Within r²SCAN, Ag5MgY2 in I4/mmm is found to have a mean atoms-in-molecules (AIM) basin volume for Y of 16.6 Å^3, a mean atoms-in-molecules (AIM) basin volume for Mg of 7.0 Å^3 and a mean atoms-in-molecules (AIM) basin volume for Ag of 25.2 Å^3. Within r²SCAN, KNa3H4 in I4/mmm is found to have a mean atoms-in-molecules (AIM) basin volume for K of 20.8 Å^3, a mean atoms-in-molecules (AIM) basin volume for Na of 10.6 Å^3 and a mean atoms-in-molecules (AIM) basin volume for H of 19.2 Å^3. Within r2SCAN+rVV10, BaCeCuSe2Te in Cmcm is found to have a mean atoms-in-molecules (AIM) basin volume for Ba of 28.2 Å^3, a mean atoms-in-molecules (AIM) basin volume for Ce of 21.3 Å^3, a mean atoms-in-molecules (AIM) basin volume for Cu of 15.6 Å^3, a mean atoms-in-molecules (AIM) basin volume for Te of 40.4 Å^3 and a mean atoms-in-molecules (AIM) basin volume for Se of 36.8 Å^3. Within r²SCAN, Hf4Ni15Ga in P4/mmm is found to have a mean atoms-in-molecules (AIM) basin volume for Hf of 11.9 Å^3, a mean atoms-in-molecules (AIM) basin volume for Ni of 12.4 Å^3 and a mean atoms-in-molecules (AIM) basin volume for Ga of 11.2 Å^3. CoGaIrMn in F-43m was studied in r²SCAN, where its mean atoms-in-molecules (AIM) basin volume for Mn equals 9.9 Å^3, its mean atoms-in-molecules (AIM) basin volume for Co equals 11.8 Å^3, its mean atoms-in-molecules (AIM) basin volume for Ir equals 19.7 Å^3 and its mean atoms-in-molecules (AIM) basin volume for Ga equals 11.1 Å^3. SrGa2B2O7 in Cmcm was studied in r²SCAN, where its mean atoms-in-molecules (AIM) basin volume for Sr equals 17.5 Å^3, its mean atoms-in-molecules (AIM) basin volume for Ga equals 8.2 Å^3, its mean atoms-in-molecules (AIM) basin volume for B equals 1.4 Å^3 and its mean atoms-in-molecules (AIM) basin volume for O equals 14.7 Å^3. Within r2SCAN+U, NiO4Te in Imma is found to have a mean atoms-in-molecules (AIM) basin volume for Ni of 9.3 Å^3, a mean atoms-in-molecules (AIM) basin volume for Te of 9.2 Å^3 and a mean atoms-in-molecules (AIM) basin volume for O of 14.9 Å^3. CaF8LaNa2 in Pmmm was studied in r²SCAN, where its mean atoms-in-molecules (AIM) basin volume for Na equals 8.2 Å^3, its mean atoms-in-molecules (AIM) basin volume for Ca equals 11.4 Å^3, its mean atoms-in-molecules (AIM) basin volume for La equals 17.8 Å^3 and its mean atoms-in-molecules (AIM) basin volume for F equals 15.4 Å^3.